First-principles data

Compound & Space group & Case & Functional & Remark & Result \\
\hline
MgPtAu2 & P4/mmm & - & r²SCAN & metallic, and in good metals electrons carry most of the heat & bulk over shear modulus 2.75; longitudinal sound speed 3.85 km/s; transverse sound speed 1.91 km/s; mean sound speed 2.14 km/s; Debye temperature 251 K; minimum lattice thermal conductivity 0.66 W/(m K) \\
Y8Ge3PSe4 & R-3m, no. 166 & - & r²SCAN & - & states at the Fermi level per eV per atom of its element (Y 4d) 0.24; states at the Fermi level per eV per atom of its element (Ge 4s) 0.001; states at the Fermi level per eV per atom of its element (Ge 4p) 0.086; states at the Fermi level per eV per atom of its element (P 3p) 0.036; states at the Fermi level per eV per atom of its element (Se 4p) 0.036 \\
RbFrO2 & C2/c, no. 15 & - & r2SCAN+rVV10 & - & field gradient Vzz (Fr) 31.0 ×10²¹ V/m²; field gradient's asymmetry (Fr) 0.86; field gradient Vzz (Rb) 9.07 ×10²¹ V/m²; field gradient's asymmetry (Rb) 0.95; quadrupole coupling size (Rb) 29.3 MHz; highest NQR line (Rb) 16.7 MHz \\
ZnCu2Sr & R-3m, no. 166 & - & r2SCAN+D3(BJ)-ATM & - & volume 20.2 Å³/atom \\
Ga2BaTe4 & P4/nbm, no. 125 & - & r2SCAN+D3(BJ)-ATM & - & volume 35.0 Å³/atom \\
SnGaNi & F-43m, no. 216 & - & LDA & - & lowest optical phonon at the zone centre (negative if imaginary) 158.2 cm⁻¹ \\
AlFeRh2 & Fm-3m, no. 225 & - & r²SCAN & - & unscreened plasma energy of free electrons 4.47 eV; lowest plasmon 19.03 eV; sunlight absorbed by an opaque piece 47 %; daylight through a 10 nm film 16 %; mean interband ε2 from 800 to 2500 nm 15 \\
ZnBa2AsN & P21/m, no. 11 & at 600 K & r2SCAN+rVV10 & - & lattice thermal conductivity 1.3 W/(m K); isotopically pure lattice thermal conductivity 1.3 W/(m K); lattice thermal conductivity in 100 nm grains 1.1 W/(m K); lattice thermal diffusivity 0.82 mm²/s; isochoric heat capacity 1.58 MJ/(m³ K); heat capacity weighted anharmonic linewidth percent of frequency 5.4 \\
Ba2HfTaO6 & Fm-3m & - & rMS-RPBEl & - & density of states within about 0.2 eV of the Fermi level 0.204 states/eV per atom \\
Sr2TeBr2 & R-3m, no. 166 & - & DD-PBE0 & - & calculated smallest direct gap 4.707 eV \\
Al2Ca3Ge4 & C2/m, no. 12 & - & r²SCAN & - & permittivity at 633 nm (ε1) 11; permittivity at 633 nm (ε2) 14 \\
InLa12Si6 & Im-3, no. 204 & - & r²SCAN & - & states at the Fermi level 0.46 per eV per atom \\
CaInIrO6 & P-31c & neutral Ca vacancy, Ca-rich & r²SCAN & - & unrelaxed formation energy 10.54 eV; change of net moment -2 μB \\
YScCr2O6 & R3 & - & HSE & - & electronic permittivity 4.59; refractive index 2.14; birefringence 0.043; reflectance below the gap 0.132; electronic polarisability 14.2 Å³ per formula unit \\
MoSTe & Cm, no. 8 & -1.5% uniaxial strain along [010] & PET-OMat-S+D3(BJ) (machine-learned potential) & - & lowest optical phonon at the zone centre (negative if imaginary) 76.58 cm⁻¹ \\
Nb3CaO8 & Cm, no. 8 & - & r²SCAN & - & energy of formation -2.96 eV/atom \\
Ba3Pt4As4 & Immm & - & r²SCAN & - & colour CIELAB (L*) 72; colour CIELAB (a*) -1; colour CIELAB (b*) 12; colour CIELAB (C*) 12 \\
Mn2CuBa2F14 & C2/c, no. 15 & - & r2SCAN+U & - & nearest neighbours (Mn–F) 1.77 Å; nearest neighbours (Cu–F) 1.82 Å; nearest neighbours (Ba–F) 2.58 Å \\
RbUO2(NO3)3 (rubidium uranyl trinitrate) & R-3c, no. 167 & - & r²SCAN & - & electrons per atom (filled shells, Rb 4p) 6.0; band centre from the valence band top (filled shells, Rb 4p) -7.48 eV; electrons per atom (filled shells, U 6d) 1.7; band centre from the valence band top (filled shells, U 6d) -3.12 eV; electrons per atom (filled shells, U 5f) 2.6; band centre from the valence band top (filled shells, U 5f) -1.18 eV \\
AlPt6Mg5 & Immm, no. 71 & Ni dopant on a Pt site (13-fold site), 1 in 12 & r²SCAN & - & substitution energy 1.43 eV \\
BaPoB2O6 & R-3, no. 148 & - & r²SCAN & - & energy above hull 20 meV/atom; cohesive energy 5.70 eV/atom; density 5.38 g/cm³; formation energy with spin-orbit coupling -2.263 eV/atom \\
AlGa3P4 & I-42m, no. 121 & - & r2SCAN+rVV10 & - & energy of formation -0.56 eV/atom \\
AuK2BrCl3 & Amm2, no. 38 & - & MACE-MPA-0 (machine-learned potential) & - & energy of formation -1.35 eV/atom \\
SiC & P63mc & C 1s core level, reference: graphite, in space group 194 & r²SCAN & - & binding energy from the valence band top 281.58 eV; binding energy shift -2.82 eV; initial state part of the shift -2.68 eV; screening part of the shift -0.14 eV \\
wurtzite beryllium monosulfide & - & n-type conduction & r2SCAN with spin–orbit coupling & - & highest power factor over relaxation time (300 K) 22 ×10¹⁰ W/(m K² s); highest power factor over relaxation time (600 K) 65 ×10¹⁰ W/(m K² s); highest power factor over relaxation time (900 K) 120 ×10¹⁰ W/(m K² s) \\
Co6Mn5Ge & Immm, no. 71 & - & r²SCAN & - & log moment slope with log volume 0.25; hydrostatic bulk modulus 206 GPa \\
B6P2AsSb3 & P3m1 & - & TASK & - & calculated smallest direct gap 0.681 eV \\
ZrGeTe & P4/nmm, no. 129 & - & r2SCAN with spin–orbit coupling & The undoped crystal's own electrons and holes change the coefficient by 10 μV/K or more up to 10²¹ per cm³ at 300 K, up to 10²¹ at 600 K and up to 10²¹ at 900 K, and the second set's often at heavier doping and lower temperature too. Those values, of which some even have their sign reversed, hang on the overlap, and on giving electrons and holes the same relaxation time. r2SCAN can close a real gap. HSE06 gives these bands no gap & undoped Seebeck coefficient with scattering by density of states (600 K) 12 μV/K; undoped Seebeck coefficient with scattering by density of states (900 K) 17 μV/K \\
FeIn2S4 (iron diindium tetrasulfide) & I-42m, no. 121 & at 600 K & r2SCAN+rVV10 & - & lattice thermal conductivity (a) 3.6 W/(m K); lattice thermal conductivity (b) 3.6 W/(m K); lattice thermal conductivity (c) 3.3 W/(m K) \\
Ti8MgO16 & P1, no. 1 & - & r2SCAN+U & - & bulk over shear modulus 2.11; longitudinal sound speed 7.73 km/s; transverse sound speed 4.16 km/s; mean sound speed 4.65 km/s; Debye temperature 625 K; minimum lattice thermal conductivity 1.8 W/(m K) \\
Zr2ScTe4 & C2/m, no. 12 & - & r2SCAN+rVV10 & - & mean Bader basin volume (Sc) 11.9 Å³; mean Bader basin volume (Zr) 16.3 Å³; mean Bader basin volume (Te) 37.0 Å³ \\
AlPdSc2 & P4/mmm, no. 123 & - & r²SCAN & - & colour CIELAB (L*) 77; colour CIELAB (a*) 1; colour CIELAB (b*) 3; colour CIELAB (C*) 3 \\